First-principles data

Q: What does r2SCAN give for LaSF (P4/nmm)?
A: The unit-cell volume (Z = 2) is 114.6 Å³ and the volume per atom is 19.10 Å³.